crystal & symmetry & method & result \\
\hline
Nb$_3$Si$_5$As & C2 & HISS & unit cell volume (Z = 2) 260.7 Å³; volume per atom 14.49 Å³ \\
MgAg$_2$In & Fm$\bar{3}$m & r2SCAN meta-GGA & cell volume V (Z = 4) 299.3 Å³ \\
CaNi4Ga4 & P42/nmc & r2SCAN meta-GGA & unit cell volume 263.5 Å³; number of atoms in the cell 18; volume per atom 14.64 Å³ \\
Y5FeTe4 & I4/m & r2SCAN meta-GGA & cell volume V 572.5 Å³; number of atoms in the cell 20 \\